First-principles data

- CaRhPt (No. 74): r2SCAN (remark: metallic, and in good metals electrons carry most of the heat) Pugh's ratio B/G 2.08, vl 4.80 km/s, transverse sound velocity 2.60 km/s, mean sound speed 2.90 km/s, characteristic Debye temperature Θ 329 K, minimum lattice thermal conductivity 0.81 W m⁻¹ K⁻¹
- magnesium sulfate (MgSO₄) (No. 82): MACE-MPA-0+D3(BJ) (machine-learned potential) heat of formation -2.13 eV/atom; vs lab value: MgSO4 (orthorhombic): formation enthalpy = -1284.9 kJ/mol (298 K)